DFT results

Formula  Space group  Theory  Result
CuGaSe2  P3m1  DFT-PBEsol  cell volume V (Z = 1) 87.18 Å³; volume per atom 21.79 Å³
BTe  P6_3/mmc  r²SCAN+rVV10  cell volume V 166.3 Å³; number of atoms in the cell 8; volume per atom 20.79 Å³
Zr3GaSe  Cmcm  r²SCAN+SOC  cell volume V (Z = 4) 423.6 Å³
Ir6PtNi  P-6m2  DFT-PBEsol  cell volume V (Z = 1) 111.1 Å³; volume per atom 13.88 Å³
RbErZnSe3  Cmcm  r²SCAN+rVV10  cell volume V (24 atoms) 660.0 Å³
Ta3Sn  Pm-3n  PET-OMat-S (machine-learned potential)  cell volume V 150.7 Å³; number of formula units Z 2
Ag  Fm-3m  DFT-PBEsol  cell volume V 66.48 Å³; number of atoms in the cell 4; volume per atom 16.62 Å³
BaInGe  P3m1  DFT-r2SCAN  cell volume V 95.25 Å³; number of atoms in the cell 3; volume per atom 31.75 Å³
Mg2STe  P3m1  DFT-PBEsol  cell volume V 110.0 Å³; number of formula units Z 1
CoNiSn2  P-3m1  MACE-MPA-0 (machine-learned potential)  cell volume V 69.50 Å³; number of formula units Z 1
NaZnAl2N3  Pmn2_1  DFT-r2SCAN  cell volume V (Z = 10) 831.6 Å³
PtPdSnSi  Pmc21  DFT-PBEsol  cell volume V (Z = 2) 137.3 Å³; volume per atom 17.16 Å³
ScAuTe3  Cmc21  r²SCAN+D3(BJ)  cell volume V 550.9 Å³; number of atoms in the cell 20
CH4N2Se  Pnma  r²SCAN+D3(BJ)  cell volume V (Z = 4) 373.1 Å³
OsO2  P42/mnm  revPBE+D3  cell volume V (6 atoms) 64.44 Å³; volume per atom 10.74 Å³
Nb2W2CN3  Cmmm  DFT-PBEsol  cell volume V 166.1 Å³; number of formula units Z 2
Na2IrO3  C2/m  CHGNet 0.3.0 (machine-learned potential)  cell volume V 279.2 Å³; number of atoms in the cell 24
SmNiGa4  Cmcm  DFT-r2SCAN  cell volume V 412.8 Å³; number of formula units Z 4
TiRu2PtAl2  Cmmm  vdW-DF3-opt2  cell volume V (Z = 2) 168.4 Å³; volume per atom 14.03 Å³
C6H5NO2  P-1  r²SCAN+D3(BJ)  cell volume V 258.4 Å³; number of formula units Z 2; volume per atom 9.230 Å³
CdZn3SeTe3  R3m  Stillinger-Weber (force field)  cell volume V (hexagonal axes) 677.2 Å³; number of formula units Z 3
Cd2Sn3O8  C2/m  DFT (LDA)  cell volume V 343.6 Å³; number of atoms in the cell 26
Sc2SbTe  R3m  PET-MAD-S 1.6 (machine-learned potential)  cell volume V (hexagonal axes, Z = 3) 311.5 Å³
In4AuSb5  R3m  PET-OMat-S (machine-learned potential)  cell volume V (hexagonal axes) 1051 Å³; number of formula units Z 3